Calculated properties

1. CGe2Mn2Zr2 [#139]: PBEsol bulk modulus 178 GPa